Simulation summary

Compound	Space group	Method	Result
Na<sub>2</sub>Cu<sub>5</sub>S<sub>5</sub>	P-6m2	r2SCAN meta-GGA	unit-cell volume (Z = 1) 204.0 Å³
Ba<sub>3</sub>AgHgSb<sub>3</sub>	P-6	r2SCAN meta-GGA	unit-cell volume 288.1 Å³; number of formula units Z 1
dititanium nitride	R-3m	PET-MAD-S 1.6 (machine-learned potential)	unit-cell volume (hexagonal axes) 112.1 Å³; number of atoms in the cell 9
CuPdO<sub>2</sub>	Fmmm	r2SCAN+U	unit-cell volume (64 atoms) 745.0 Å³